ordered Cd₀.₂Zn₀.₈Te (P3m1, No. 156) | AMSET without the carriers' screening of phonons (r2SCAN's bands fitted to HSE06's, with spin-orbit coupling) | fraction of hole scattering due to polar phonons in the pure crystal at 600 K: 91 % | thermoelectric power factor (PF) anisotropy ratio, best/worst axis, with hole doping optimized for the best axis (AMSET, T = 600 K): 5.7 | maximum p-type power factor along the best axis at 600 K from AMSET: 4.4 μW/(cm K²) | p-type conductivity at p = 10¹⁹ cm⁻³ and 600 K (AMSET): 38 S/cm | AMSET-calculated mobility at 600 K for a hole concentration of 10¹⁹ cm⁻³: 24 cm²/(V s)